| Compound | Symmetry | Case | Method | Formation energy [eV/atom] | experimental value |
|---|---|---|---|---|---|
| C10H8O2 | P-1, No. 2 | - | r²SCAN+rVV10 | -0.07 | - |
| WOTe7Cl5 | Pcca, No. 54 | - | r²SCAN+rVV10 | -0.68 | - |
| ScSb3Te6 | R-3m | - | r²SCAN+rVV10 | -0.45 | - |
| CaPt2Zn3 | P6/mmm, No. 191 | - | PET-MAD-S 1.6 (machine-learned potential) | -0.72 | - |
| CaY2InO | P4/mmm, No. 123 | - | DFT-r2SCAN | -1.59 | - |
| stannic selenide (SnSe2) | Fd-3m, No. 227 | - | r²SCAN+rVV10 | -0.44 | SnSe2 (P-3m1): formation enthalpy = -124.7 kJ/mol (298 K) |
| SrCd2F6 | C2/m, No. 12 | - | SevenNet-l3i5+D3(BJ) (machine-learned potential) | -2.79 | - |
| Ti6CN3 | P21/m, No. 11 | - | DFT-PBEsol | -1.40 | - |
| TaTi3V6W2 | R-3m, No. 166 | R-3m-ordered, unlike-pair fraction 12% | DFT-r2SCAN | 0.00 | - |
| FeB-type MnB | Pnma | - | LAK | -0.29 | formation enthalpy = -75.31 kJ/mol, or -0.3903 eV/atom (298 K) |
| Ti3HfC3N | Amm2, No. 38 | - | DFT-r2SCAN | -1.28 | - |
| Fr2NiF6 | Fm-3m, No. 225 | - | DFT-HSE06 | -2.30 | - |